DFT (PBE) run on B₃Ta (No. 166) finished: volume of the conventional unit cell (hexagonal axes) = 215.8 Å³, number of atoms in the cell = 24, volume per atom = 8.990 Å³
rSCAN run on BiMnO₄ (No. 63) finished: volume of the conventional unit cell (Z = 4) = 278.0 Å³
MACE-MPA-0 (machine-learned potential) run on Al₂Si₂Sr (No. 164) finished: volume of the conventional unit cell = 112.8 Å³, number of formula units Z = 1, volume per atom = 22.55 Å³
DFT (PBEsol) run on Ga₃InO₆ (No. 146) finished: volume of the conventional unit cell (hexagonal axes) = 312.9 Å³, number of formula units Z = 3
rVV10 run on MoTe₆TiZr (No. 146) finished: volume of the conventional unit cell (hexagonal axes) = 771.9 Å³, number of formula units Z = 3
DFT (r2SCAN) run on Mg7MnO8 (P4/mmm) finished: volume of the conventional unit cell = 151.7 Å³, number of atoms in the cell = 16
DFT (PBEsol) run on ZrHfO4 (P-4m2) finished: volume of the conventional unit cell (6 atoms) = 65.45 Å³
r2SCANh run on α-Ga₄GeO₈ finished: volume of the conventional unit cell (26 atoms) = 279.5 Å³
r2SCAN+rVV10 run on cesium chromium trichloride (No. 60) finished: volume of the conventional unit cell (20 atoms) = 545.8 Å³, volume per atom = 27.29 Å³
DFT (PBEsol) run on Ag₃PdTi₄ (No. 123) finished: volume of the conventional unit cell (8 atoms) = 127.4 Å³, volume per atom = 15.93 Å³
DFT (r2SCAN) run on AlCaMg₁₁ (No. 12) finished: volume of the conventional unit cell (26 atoms) = 612.0 Å³
DFT (PBEsol) run on WTi2Si2C5 (R3m) finished: volume of the conventional unit cell (hexagonal axes, Z = 3) = 354.6 Å³, volume per atom = 11.82 Å³